DFT results

[DFT (LDA)] ScAg2 (space group I4/mmm): formation energy = -0.4 eV per atom